Simulation summary

With r²SCAN, we obtain for CsTl(SeO4)2 (R-3) a formation energy relative to the convex hull of 0.0 meV atom⁻¹, a crystal binding energy relative to isolated atoms of 3.53 eV atom⁻¹, a ρ$_{calc}$ of 4.88 g/cm3 and an energy of formation including the spin-orbit interaction of -0.970 eV atom⁻¹. With r2SCAN+rVV10, we obtain for triclinic C$_{13}$H$_{11}$NSSe (P-1) a 24 component of the elastic stiffness tensor in Voigt notation of -6.2 GPa, a 25 component of the elastic stiffness tensor in Voigt notation of -0.2 GPa, a 26 component of the elastic stiffness tensor in Voigt notation of 2.8 GPa, a 34 component of the elastic stiffness tensor in Voigt notation of -8.8 GPa, a 35 component of the elastic stiffness tensor in Voigt notation of 2.7 GPa and a 36 component of the elastic stiffness tensor in Voigt notation of 0.6 GPa. Calculations on cubic MoW (Fd-3m) (for T = 300 K) with r²SCAN (remark: metallic, and in good metals electrons carry most of the heat; the lattice part leaves out scattering by electrons, so may be too high) yield a Wiedemann–Franz electronic thermal conductivity at 300 K of 120 W/mK, a lattice thermal conductivity (k$_L$) of 41 W/mK, an isotope-pure lattice thermal conductivity (LTC) of 51 W/mK, a polycrystalline lattice thermal conductivity (100 nm grain size) of 21 W/mK, a thermal diffusivity α (lattice only) of 17 mm²/s, a constant-volume heat capacity of 2.46 MJ/(m³ K) and a mode-heat-capacity-weighted average anharmonic linewidth as a percentage of frequency of 0.11. Calculations on Mg on Al's site next to interstitial H in alpha-Al2O3 (R-3c) with HSE yield a metastable E(-2/-1) - E$_{VBM}$ of 5.34 eV and a metastable E$_{CBM}$ - E(-2/-1) of 2.77 eV. With HSE06 + spin-orbit coupling, we obtain for holes in CdIn2GeAs4 (I-42m) a maximum power factor divided by relaxation time at 300 K with a Seebeck coefficient magnitude of at least 100 μV/K of 5.5 ×10¹⁰ W/(m K² s) and a maximum power factor divided by relaxation time at 600 K with a Seebeck coefficient magnitude of at least 100 μV/K of 24 ×10¹⁰ W/(m K² s). Calculations on cubic Al$_4$Ni$_3$CoMn$_8$ (P-43m) with SevenNet-0 (machine-learned potential) yield a V/N of 12 Å³/atom. With r²SCAN, we obtain for VCo3Al2 (P4/mmm) (+1.2% uniaxial strain along [001]) a calculated E$_g$ of 0.0 eV. With r2SCAN+rVV10 shifted to the HSE06 gap, we obtain for triclinic C$_{16}$H$_{17}$NO$_5$S (P-1) an E$_{onset}$ (direct absorption, α = 1/μm) of 3.09 eV, a calculated absorption onset relative to the band gap of 0.04 eV, an E$_{onset}$ (direct absorption, α = 10/μm) of 3.72 eV, a direct optical absorption coefficient α at λ = 589 nm of 0.00 per μm and an ideal solar conversion efficiency of a 0.5 micron thick PV cell without phonon-assisted absorption of 2.8 %. Calculations on trigonal AlIn$_2$KCl$_6$ (P-3m1) with r2SCAN+rVV10 yield an in-plane (ab) hole effective mass of 1.1 m_0. With r2SCAN+rVV10, we obtain for orthorhombic CrH$_2$C$_4$PO$_4$ (Cmce) a ⟨V$_{Bader}$⟩(Cr) of 8.2 Å^3, a ⟨V$_{Bader}$⟩(H) of 10.1 Å^3, a ⟨V$_{Bader}$⟩(C) of 9.5 Å^3, a ⟨V$_{Bader}$⟩(P) of 14.9 Å^3 and a ⟨V$_{Bader}$⟩(O) of 18.6 Å^3. With r2SCAN+rVV10, we obtain for hexagonal hafnium ditelluride (P6$_3$mc) a plasma frequency ω$_p$ of 1.03 eV, a square root of the mean-square Fermi velocity of 2.96 ×10⁵ m/s, a bulk resistivity × electron mean free path of 163 ×10⁻¹⁶ Ω m², a smallest principal plasma frequency of 0.27 eV, a maximum plasma energy ħω_p of 1.24 eV and a best-axis ρλ of 112 ×10⁻¹⁶ Ω m². With GGA-PBEsol, we obtain for rhombohedral VNa$_3$S$_3$Se (R3m) a total (electronic + ionic) dielectric constant of 3. With r²SCAN, we obtain for orthorhombic FeBaF$_4$ (Cmc2$_1$) a ρ$_{calc}$ of 4.93 g/cm3, a decomposition energy (negative if stable) of 25 meV atom⁻¹ and a crystal binding energy relative to isolated atoms of 4.99 eV atom⁻¹. When it is measured, the density is 4.74 g/cm³. Calculations on monoclinic SnZn$_2$Ba$_2$As$_4$ (C2/m) with HSE yield a calculated E$_g$ (with SOC) of 0.00 eV. Calculations on cubic CuRhRuSi (F-43m) with r²SCAN yield a V/N of 12 Å³/atom. Calculations on tetragonal IrFe$_2$Cr (I4/mmm) with r²SCAN yield a CIELAB lightness L* of 80, a CIE a* of 2, a CIE b* of -4 and a metric chroma C*$_{ab}$ of 5. Calculations on monoclinic In$_2$Ni$_8$Sb (C2/m) with r²SCAN yield a small-sphere absorption in water over the 400–700 nm range of 23 μm²/μm³ and a small-sphere absorption in water over the 700–1350 nm range of 5.5 μm²/μm³. Calculations on tetragonal Bi$_2$Tl$_6$Cs (P4/mmm) with r2SCAN+rVV10 yield a calculated E$_g$ of 0.0 eV. With r2SCAN+rVV10 with HSE06 band edges, we obtain for tetragonal BaTiO$_3$(100) with a fcc Al(100) overlayer (remark: this method failed a lab check: a barrier's change between two metals on one substrate) a Schottky barrier Φ$_n$ of 0.170 eV and a Schottky barrier Φ$_p$ of 3.11 eV. Calculations on Hf6CuSb2 (P-62m) with r²SCAN yield a ⟨V$_{Bader}$⟩(Hf) of 17.9 Å^3, a ⟨V$_{Bader}$⟩(Cu) of 20.0 Å^3 and a ⟨V$_{Bader}$⟩(Sb) of 29.5 Å^3. With r2SCAN+rVV10, we obtain for monoclinic TlH$_2$F$_{10}$As (P2$_1$/c) a formation energy from the elements of -2.0 eV atom⁻¹. With r2SCAN+U, we obtain for MnVO4 (Imma) a calculated E$_g$ of 1.6 eV. Calculations on Gd2Mo3O12 (C2/c) (at 300 K) with r²SCAN yield a median mean free path of heat carriers of 2.0 nm, a median group velocity v$_g$ of the heat carriers of 1.8 km/s and a median relaxation time τ of the heat carriers of 1.2 ps. Calculations on tetragonal AgCa$_2$Ge (P4/mmm) with r²SCAN yield a Ca 3d partial density of states at the Fermi level per eV per Ca atom of 0.28, an Ag 4d partial density of states at the Fermi level per eV per Ag atom of 0.018, a Ge 4s partial density of states at the Fermi level per eV per Ge atom of 0.031 and a Ge 4p partial density of states at the Fermi level per eV per Ge atom of 0.39. With r2SCAN+rVV10 with HSE06 band edges, we obtain for Mo substituting for W in 2H-tungsten diselenide (defect formation energy minimized over growth conditions) (remark: further charges may be stable) a formation energy (E$_F$ = E$_g$/2) of -0.01 eV. With r²SCAN, we obtain for orthorhombic AlRuTa (Cmcm) a bulk resistivity at room temperature of 38 μΩ cm. With r²SCAN, we obtain for rhombohedral aluminum monoxycarbide (R-3m) (for T = 300 K) a single-grain lattice thermal conductivity κ$_l$ (a axis, 100 nm grain) of 12 W/mK, a κ$_L$ ∥ b (within one 100 nm grain) of 12 W/mK and a κ$_L$ along c in a single 100 nm grain of 11 W/mK. With PBE0, we obtain for Ba on Hf's site next to W on Hf's site in monoclinic HfO2 (P21/c) (remark: the host may rearrange around Ba_Hf–W_Hf(+2)) an E(+1/+2) - E$_{VBM}$ of 0.91 eV. With MACE-MPA-0 (machine-learned potential), we obtain for rhombohedral InDySe$_2$ (R-3m) a bulk modulus B of 32 GPa. Calculations on monoclinic V$_5$BiO$_{10}$ (C2/m) with r2SCAN+U yield an electron effective mass m* of 3.20 m_0. Calculations on orthorhombic YGe(010) deposited on trigonal Ta$_2$C(01-11) with r2SCAN+rVV10 yield a W$_{sep}$ of 3.12 J m⁻², a minimum distance across the interface d$_{min}$ of 2.14 Å and a junction contact potential of -0.0774 eV. Calculations on SrMoON2 (P21/c) with r²SCAN yield a 4d orbital population per Mo atom (occupied states) of 3.7, a molybdenum 4d band centre (filled states only, valence band top at zero) of -4.27 eV, a 2p orbital population per O atom (occupied states) of 5.0, an oxygen 2p band centre (filled states only, valence band top at zero) of -3.26 eV, a 2p orbital population per N atom (occupied states) of 4.1 and a nitrogen 2p band centre (filled states only, valence band top at zero) of -2.73 eV.